Computed values

formula	symmetry	method	mean bond length between the As site and its 2 nearest neighbours [Å]
C7H5As	Pc	r2SCAN+D3(BJ)	1.843